Simulation summary

Sn2PO4 (P-3) by r²SCAN+rVV10 -> average potential for lithium uptake down to 1.5 V 2.59 V, gravimetric Li capacity (1.5 V lower cut-off) 242 mAh/g, ΔV/V0 after Li uptake to a lower cutoff of 1.5 V 1 %, fraction of the capacity that full reduction of Sn could account for 100 %
tin(II) chloride phosphate (Sn2(PO4)Cl) (P-1) by r²SCAN+rVV10 -> average potential for lithium uptake down to 1.5 V 2.52 V, gravimetric Li capacity (1.5 V lower cut-off) 291 mAh/g, ΔV/V0 after Li uptake to a lower cutoff of 1.5 V 23 %, fraction of the capacity that full reduction of Sn could account for 100 %